DFT results

With a learned potential, harmonic, on a structure that the potential relaxed and DFT didn't, we obtain for NiAl8Ge (space group P4/mmm) an upper-to-lower edge frequency ratio of the lowest phonon band gap (machine-learning potential, 1 if no gap) of 1, a vibrational zero-point energy calculated with a machine learning force field of 36.7 meV/atom and a MLIP vibrational entropy S_vib at 298 K of 295 J/(mol K).
With a learned potential, harmonic, on a structure that the potential relaxed and DFT didn't, we obtain for pyrochlore Y2Ge2O7 an upper-to-lower edge frequency ratio of the lowest phonon band gap (machine-learning potential, 1 if no gap) of 1, a vibrational zero-point energy calculated with a machine learning force field of 74.6 meV/atom and a MLIP vibrational entropy S_vib at 298 K of 176 J/(mol K).
With a learned potential, harmonic, on a structure that the potential relaxed and DFT didn't, we obtain for Li2Sn2Te3 (space group R-3m) (element: Sn) an upper-to-lower edge frequency ratio of the lowest phonon band gap (machine-learning potential, 1 if no gap) of 1.86, a vibrational zero-point energy calculated with a machine learning force field of 25.4 meV/atom, a MLIP vibrational entropy S_vib at 298 K of 296.8 J/(mol K), an average vibrational frequency of Sn from a machine-learning potential of 71 cm^-1 and a one-dimensional root-mean-square displacement of tin at 298 K (MLIP) of 0.144 Å.
Calculations on PdIn2Se4 (space group P21/c) with PET-MAD, harmonic, on a structure that the potential relaxed and DFT didn't yield an upper-to-lower edge frequency ratio of the lowest phonon band gap (machine-learning potential, 1 if no gap) of 1.03, a vibrational zero-point energy calculated with a machine learning force field of 25.7 meV/atom and a MLIP vibrational entropy S_vib at 298 K of 276.5 J/(mol K).
Calculations on Sc2MgTiB4N2 (space group R-3m) with a learned potential, harmonic, on a structure that the potential relaxed and DFT didn't yield an upper-to-lower edge frequency ratio of the lowest phonon band gap (machine-learning potential, 1 if no gap) of 1, a vibrational zero-point energy calculated with a machine learning force field of 87.5 meV/atom and a MLIP vibrational entropy S_vib at 298 K of 118 J/(mol K).
Calculations on Cu5ScO4 (space group Pmma) with PET-MAD, harmonic, on a structure that the potential relaxed and DFT didn't yield an upper-to-lower edge frequency ratio of the lowest phonon band gap (machine-learning potential, 1 if no gap) of 1, a vibrational zero-point energy calculated with a machine learning force field of 54.8 meV/atom and a MLIP vibrational entropy S_vib at 298 K of 287 J/(mol K).
Calculations on wolframite-type MnMoO4 (space group P2/c) with a learned potential, harmonic, on a structure that the potential relaxed and DFT didn't yield an upper-to-lower edge frequency ratio of the lowest phonon band gap (machine-learning potential, 1 if no gap) of 1.04, a vibrational zero-point energy calculated with a machine learning force field of 70.2 meV/atom and a MLIP vibrational entropy S_vib at 298 K of 112.8 J/(mol K). In the lab, MnMoO4 (monoclinic, C2/m) shows a standard entropy of 136 J/(mol K) (298 K).
Calculations on BiGa2O5 (space group Pnma) with PET-MAD, harmonic, on a structure that the potential relaxed and DFT didn't yield an upper-to-lower edge frequency ratio of the lowest phonon band gap (machine-learning potential, 1 if no gap) of 1.03, a vibrational zero-point energy calculated with a machine learning force field of 64.2 meV/atom and a MLIP vibrational entropy S_vib at 298 K of 162.4 J/(mol K).
With a learned potential, harmonic, on a structure that the potential relaxed and DFT didn't, we obtain for Sc3PtCu2 (space group P-3m1) an upper-to-lower edge frequency ratio of the lowest phonon band gap (machine-learning potential, 1 if no gap) of 1.15, a vibrational zero-point energy calculated with a machine learning force field of 28.1 meV/atom and a MLIP vibrational entropy S_vib at 298 K of 219.6 J/(mol K).
With a learned potential, harmonic, on a structure that the potential relaxed and DFT didn't, we obtain for Y2CuGe3 (space group P6/mmm) an upper-to-lower edge frequency ratio of the lowest phonon band gap (machine-learning potential, 1 if no gap) of 1, a vibrational zero-point energy calculated with a machine learning force field of 29.3 meV/atom and a MLIP vibrational entropy S_vib at 298 K of 211.8 J/(mol K).
With a learned potential, harmonic, on a structure that the potential relaxed and DFT didn't, we obtain for KCaBiCl6 (space group P-31c) an upper-to-lower edge frequency ratio of the lowest phonon band gap (machine-learning potential, 1 if no gap) of 1.08, a vibrational zero-point energy calculated with a machine learning force field of 25.6 meV/atom and a MLIP vibrational entropy S_vib at 298 K of 369.9 J/(mol K).
Calculations on rock-salt ScS (space group Fm-3m) with a learned potential, harmonic, on a structure that the potential relaxed and DFT didn't yield an upper-to-lower edge frequency ratio of the lowest phonon band gap (machine-learning potential, 1 if no gap) of 1.49, a vibrational zero-point energy calculated with a machine learning force field of 42.9 meV/atom and a MLIP vibrational entropy S_vib at 298 K of 52.4 J/(mol K).
Calculations on Zr2Te (space group Pnma) (element: Te) with a learned potential, harmonic, on a structure that the potential relaxed and DFT didn't yield an upper-to-lower edge frequency ratio of the lowest phonon band gap (machine-learning potential, 1 if no gap) of 1, a vibrational zero-point energy calculated with a machine learning force field of 28.1 meV/atom, a MLIP vibrational entropy S_vib at 298 K of 105.3 J/(mol K), an average vibrational frequency of Te from a machine-learning potential of 145 cm^-1 and a one-dimensional root-mean-square displacement of tellurium at 298 K (MLIP) of 0.071 Å.
Calculations on low quartz (SiO2) with a learned potential, harmonic, on a structure that the potential relaxed and DFT didn't yield an upper-to-lower edge frequency ratio of the lowest phonon band gap (machine-learning potential, 1 if no gap) of 1.02, a vibrational zero-point energy calculated with a machine learning force field of 107.0 meV/atom and a MLIP vibrational entropy S_vib at 298 K of 40.5 J/(mol K). As measured, it has a standard entropy of 41.84 J/(mol K) (alpha, 298 K).
Calculations on MgAl(HPO4)(PO4)·2H2O (space group P21) with a learned potential, harmonic, on a structure that the potential relaxed and DFT didn't yield an upper-to-lower edge frequency ratio of the lowest phonon band gap (machine-learning potential, 1 if no gap) of 1.03, a vibrational zero-point energy calculated with a machine learning force field of 154.3 meV/atom and a MLIP vibrational entropy S_vib at 298 K of 249 J/(mol K).
With a learned potential, harmonic, on a structure that the potential relaxed and DFT didn't, we obtain for BaSr23Zr4O32 (space group Cmmm) an upper-to-lower edge frequency ratio of the lowest phonon band gap (machine-learning potential, 1 if no gap) of 1.02, a vibrational zero-point energy calculated with a machine learning force field of 48.8 meV/atom and a MLIP vibrational entropy S_vib at 298 K of 1476 J/(mol K).